First-principles data

| formula | space group | method | absorption cross section per particle volume (C_abs/V) for a small sphere immersed in water, 400 to 700 nm [μm²/μm³] | absorption cross section per particle volume (C_abs/V) for a small sphere immersed in water, 700 to 1350 nm [μm²/μm³] |
|---|---|---|---|---|
| intermetallic ThAu2Al2 | P4/nmm | r2SCAN | 18 | 6.3 |
| intermetallic Ba3Ni4Ga2 | C2/m | r2SCAN | 22 | 6.3 |